DFT results

LaPdZnSi2 (lanthanum palladium zinc silicide) (I-4m2) by r2SCAN meta-GGA => λ × mean-squared phonon energy from r2SCAN (SOC correction included, if any) 139 meV², logarithmic average phonon frequency ω_log in r2SCAN, including any spin-orbit correction 16.3 meV, thermodynamic critical magnetic field at 0 K 0 mT